Simulation summary

Y$_6$P$_2$TeSe$_3$ in C2/m
functional: DFT-r2SCAN
elastic stiffness constant C$_{44}$: 76.9 GPa
elastic stiffness constant C$_{55}$: 41.0 GPa
elastic stiffness constant C$_{66}$: 37.9 GPa
elastic stiffness constant C$_{15}$: 16.4 GPa
elastic stiffness constant C$_{25}$: -9.0 GPa
elastic stiffness constant C$_{35}$: -5.6 GPa

PtAg$_8$ in I4/mmm
functional: derived from r2SCAN and from the RPA on the volume (on r2SCAN's orbitals)
RPA-induced shrinkage: 1.9 %

HfMnNi$_6$ in P4/mmm
functional: DFT-r2SCAN
density of states at the Fermi level with spin-orbit coupling: 0.56 per eV per atom
cohesive energy including spin-orbit coupling: 4.89 eV/atom

triclinic AlCl₄ in P-1, #2
functional: r2SCAN+rVV10 shifted to the HSE06 gap
static index of refraction (electronic only): 1.69
optical permittivity ε$_{opt}$: 2.85
optical constant n at 589 nm: 1.71
static electronic birefringence: 0.189
optical birefringence at 589 nm: 0.211
Abbe's number: 41